DFT results

- HfNH (F-43m): r2SCAN (remark: without LO-TO splitting) ω_max(Γ) 1205 cm⁻¹